Calculated properties

* Ba3CrU2S9 (space group P-3m1): r2SCAN+rVV10 energy above hull 32 meV/atom, cohesive energy 5.27 eV/atom, states at Fermi level 0.14 per eV per atom, unenhanced Sommerfeld coefficient 5.1 mJ/(mol K²), density 5.35 g/cm³, formation energy with spin-orbit coupling -1.939 eV/atom
* La2WCrC3 (space group Cm): r2SCAN energy above hull 56 meV/atom, cohesive energy 6.22 eV/atom, states at Fermi level 0.45 per eV per atom, unenhanced Sommerfeld coefficient 7.42 mJ/(mol K²), density 8.15 g/cm³, formation energy with spin-orbit coupling -0.191 eV/atom
* Ca3PdZn3 (space group C2/m): r2SCAN energy above hull 23 meV/atom, cohesive energy 2.52 eV/atom, states at Fermi level 0.54 per eV per atom, unenhanced Sommerfeld coefficient 8.89 mJ/(mol K²), density 4.25 g/cm³
* YZrGa3 (space group Cmcm): r2SCAN energy above hull 28 meV/atom, cohesive energy 4.39 eV/atom, states at Fermi level 0.39 per eV per atom, unenhanced Sommerfeld coefficient 4.60 mJ/(mol K²), density 6.43 g/cm³
* Nb3VMo (space group C2/m): r2SCAN energy above hull 40 meV/atom, cohesive energy 5.96 eV/atom, states at Fermi level 0.91 per eV per atom, unenhanced Sommerfeld coefficient 10.80 mJ/(mol K²), density 8.43 g/cm³
* Tb5Mn2O12 (space group C2/m): r2SCAN+U energy above hull 4 meV/atom, states at Fermi level 0.37 per eV per atom, unenhanced Sommerfeld coefficient 16.7 mJ/(mol K²), density 7.50 g/cm³, net moment without 4f moments 5 μB per formula unit
* Pd8Pt2Cu (space group C2/m): r2SCAN energy above hull 16 meV/atom, cohesive energy 4.40 eV/atom, states at Fermi level 1.40 per eV per atom, unenhanced Sommerfeld coefficient 36.2 mJ/(mol K²), density 13.4 g/cm³, formation energy with spin-orbit coupling -0.037 eV/atom
* Sc3Al5 (space group Pnma): r2SCAN energy above hull 50 meV/atom, cohesive energy 4.22 eV/atom, states at Fermi level 0.49 per eV per atom, unenhanced Sommerfeld coefficient 9.36 mJ/(mol K²), density 3.00 g/cm³
* Ba6IrPd2Au (space group R3): r2SCAN energy above hull 57 meV/atom, cohesive energy 3.53 eV/atom, states at Fermi level 0.57 per eV per atom, unenhanced Sommerfeld coefficient 13.4 mJ/(mol K²), density 5.91 g/cm³, formation energy with spin-orbit coupling -0.416 eV/atom
* LaCo5P3 (space group Cmcm): r2SCAN energy above hull 0.0 meV/atom, cohesive energy 4.91 eV/atom, states at Fermi level 0.43 per eV per atom, unenhanced Sommerfeld coefficient 9.09 mJ/(mol K²), density 7.42 g/cm³; vs experiment: density = 7.22 g/cm³ (X-ray density, X-ray diffraction)
* La4ScMg (space group P4/mmm): r2SCAN energy above hull 52 meV/atom, cohesive energy 3.58 eV/atom, states at Fermi level 0.92 per eV per atom, unenhanced Sommerfeld coefficient 13.02 mJ/(mol K²), density 5.16 g/cm³
* La2Pt2Te (space group P4/mbm): r2SCAN+rVV10 energy above hull 88 meV/atom, cohesive energy 5.98 eV/atom, states at Fermi level 0.30 per eV per atom, unenhanced Sommerfeld coefficient 3.55 mJ/(mol K²), density 10.63 g/cm³, formation energy with spin-orbit coupling -1.297 eV/atom
* MnV3S6 (space group P6322): r2SCAN energy above hull 39 meV/atom, cohesive energy 4.62 eV/atom, states at Fermi level 0.36 per eV per atom, unenhanced Sommerfeld coefficient 8.5 mJ/(mol K²), density 3.92 g/cm³
* Ti2MnSi2 (space group Immm): r2SCAN energy above hull 53 meV/atom, cohesive energy 5.05 eV/atom, states at Fermi level 0.29 per eV per atom, unenhanced Sommerfeld coefficient 3.45 mJ/(mol K²), density 4.74 g/cm³
* Hf3Zn7Al2 (space group R-3m): r2SCAN energy above hull 71 meV/atom, cohesive energy 3.30 eV/atom, states at Fermi level 0.35 per eV per atom, unenhanced Sommerfeld coefficient 10.0 mJ/(mol K²), density 9.17 g/cm³, formation energy with spin-orbit coupling -0.248 eV/atom
* Pd7Pt3 (space group C2/m): r2SCAN energy above hull 7 meV/atom, cohesive energy 4.60 eV/atom, states at Fermi level 1.47 per eV per atom, unenhanced Sommerfeld coefficient 34.6 mJ/(mol K²), density 14.7 g/cm³, formation energy with spin-orbit coupling -0.029 eV/atom